{"compound": "N4TaTi4", "space_group": "I4/m, tetragonal", "method": "Eliashberg theory (on r²SCAN's linear response, with PBEsol's spin-orbit correction)", "r2SCAN electronic specific heat coefficient γ, including any spin-orbit correction [mJ/(mol K²)]": 11.58, "anisotropic Eliashberg T_c (r2SCAN, with any spin-orbit correction) [K]": 2.1, "λ_e-ph": 0.47, "isotropic Eliashberg T_c [K]": 1.6, "defect-free London length λ_L calculated with r2SCAN, including the spin-orbit correction if any [nm]": 72, "r2SCAN superconducting coherence length in the clean limit, including any spin-orbit correction [nm]": 205}
{"compound": "Be5Ni3", "space_group": "Im-3m, cubic", "system": "spin-orbit: if heavy", "method": "r²SCAN with the coupling to phonons", "r2SCAN electronic specific heat coefficient γ, including any spin-orbit correction [mJ/(mol K²)]": 9.95}
{"compound": "Au7Pd2", "space_group": "P-31m, trigonal", "method": "Eliashberg theory (on r²SCAN's linear response, with PBEsol's spin-orbit correction)", "r2SCAN electronic specific heat coefficient γ, including any spin-orbit correction [mJ/(mol K²)]": 7.84, "anisotropic Eliashberg T_c (r2SCAN, with any spin-orbit correction) [K]": 0.0, "λ_e-ph": 0.13, "isotropic Eliashberg T_c [K]": 0.0, "λ × mean-squared phonon energy from r2SCAN (SOC correction included, if any) [meV²]": 20, "Allen-Dynes logarithmic average frequency ω_ln (r2SCAN, any SOC correction included) [meV]": 10.2}
{"compound": "Hf2ZnAl3", "space_group": "R-3m", "method": "Eliashberg theory (on r²SCAN's linear response, with PBEsol's spin-orbit correction)", "r2SCAN electronic specific heat coefficient γ, including any spin-orbit correction [mJ/(mol K²)]": 5.34, "anisotropic Eliashberg T_c (r2SCAN, with any spin-orbit correction) [K]": 0.0, "λ_e-ph": 0.14, "isotropic Eliashberg T_c [K]": 0.0, "λ × mean-squared phonon energy from r2SCAN (SOC correction included, if any) [meV²]": 74, "Allen-Dynes logarithmic average frequency ω_ln (r2SCAN, any SOC correction included) [meV]": 18.7}
{"compound": "Hf2N3Ti", "space_group": "I4/mmm, tetragonal", "method": "Eliashberg theory (on r²SCAN's linear response, with PBEsol's spin-orbit correction)", "r2SCAN electronic specific heat coefficient γ, including any spin-orbit correction [mJ/(mol K²)]": 9.83, "anisotropic Eliashberg T_c (r2SCAN, with any spin-orbit correction) [K]": 17.4, "λ_e-ph": 1.05, "isotropic Eliashberg T_c (r2SCAN, SOC-corrected where applicable) [K]": 13.5, "r2SCAN pairing gap variation over the Fermi surface, with spin-orbit correction if any [%]": 107, "defect-free London length λ_L calculated with r2SCAN, including the spin-orbit correction if any [nm]": 41}
{"compound": "AgSe3Sn2", "space_group": "Immm, orthorhombic", "method": "Eliashberg theory (on r²SCAN's linear response, with PBEsol's spin-orbit correction)", "r2SCAN electronic specific heat coefficient γ, including any spin-orbit correction [mJ/(mol K²)]": 8.69, "anisotropic Eliashberg T_c (r2SCAN, with any spin-orbit correction) [K]": 3.4, "λ_e-ph": 0.73, "isotropic Eliashberg T_c (r2SCAN, SOC-corrected where applicable) [K]": 3.1, "r2SCAN pairing gap variation over the Fermi surface, with spin-orbit correction if any [%]": 48, "defect-free London length λ_L calculated with r2SCAN, including the spin-orbit correction if any [nm]": 69}
{"compound": "BaZn5", "space_group": "P6/mmm, hexagonal", "system": "spin-orbit: if heavy", "method": "r²SCAN with the coupling to phonons", "r2SCAN electronic specific heat coefficient γ, including any spin-orbit correction [mJ/(mol K²)]": 9.83}
{"compound": "Au4Ba8Pd", "space_group": "R-3m, rhombohedral", "method": "Eliashberg theory (on r²SCAN's linear response, with PBEsol's spin-orbit correction)", "r2SCAN electronic specific heat coefficient γ, including any spin-orbit correction [mJ/(mol K²)]": 22.86, "anisotropic Eliashberg T_c (r2SCAN, with any spin-orbit correction) [K]": 0.0, "λ_e-ph": 0.24, "isotropic Eliashberg T_c [K]": 0.0, "λ × mean-squared phonon energy from r2SCAN (SOC correction included, if any) [meV²]": 12, "Allen-Dynes logarithmic average frequency ω_ln (r2SCAN, any SOC correction included) [meV]": 5.7}
{"compound": "LaRh2B2", "space_group": "Fddd", "system": "spin-orbit: if heavy", "method": "r²SCAN with the coupling to phonons", "r2SCAN electronic specific heat coefficient γ, including any spin-orbit correction [mJ/(mol K²)]": 6.64}
{"compound": "SiW", "space_group": "P4/nmm, tetragonal", "method": "Eliashberg theory (on r²SCAN's linear response, with PBEsol's spin-orbit correction)", "r2SCAN electronic specific heat coefficient γ, including any spin-orbit correction [mJ/(mol K²)]": 0.88, "anisotropic Eliashberg T_c (r2SCAN, with any spin-orbit correction) [K]": 0.0, "λ_e-ph": 0.15, "isotropic Eliashberg T_c (r2SCAN, SOC-corrected where applicable) [K]": 0.0, "λ × mean-squared phonon energy from r2SCAN (SOC correction included, if any) [meV²]": 117, "Allen-Dynes logarithmic average frequency ω_ln (r2SCAN, any SOC correction included) [meV]": 22.8}
{"compound": "CuBe4", "space_group": "P21/m", "method": "r²SCAN with the coupling to phonons", "r2SCAN electronic specific heat coefficient γ, including any spin-orbit correction [mJ/(mol K²)]": 3.24}
{"compound": "C6K", "space_group": "P6/mmm, hexagonal", "system": "spin-orbit: if heavy", "method": "r²SCAN with the coupling to phonons", "r2SCAN electronic specific heat coefficient γ, including any spin-orbit correction [mJ/(mol K²)]": 6.61}
{"compound": "WNi4", "space_group": "I4/m", "method": "Eliashberg theory (on r²SCAN's linear response, with PBEsol's spin-orbit correction)", "r2SCAN electronic specific heat coefficient γ, including any spin-orbit correction [mJ/(mol K²)]": 13.50, "anisotropic Eliashberg T_c (r2SCAN, with any spin-orbit correction) [K]": 0.0, "λ_e-ph": 0.24, "isotropic Eliashberg T_c [K]": 0.0, "λ × mean-squared phonon energy from r2SCAN (SOC correction included, if any) [meV²]": 139, "Allen-Dynes logarithmic average frequency ω_ln (r2SCAN, any SOC correction included) [meV]": 21.7}
{"compound": "Mo3Si3Tc2", "space_group": "I4/m, tetragonal", "system": "spin-orbit: if heavy", "method": "r²SCAN with the coupling to phonons", "r2SCAN electronic specific heat coefficient γ, including any spin-orbit correction [mJ/(mol K²)]": 33.79}
{"compound": "SiB4As3", "space_group": "P-43m", "system": "spin-orbit: if heavy", "method": "r²SCAN with the coupling to phonons", "r2SCAN electronic specific heat coefficient γ, including any spin-orbit correction [mJ/(mol K²)]": 5.38}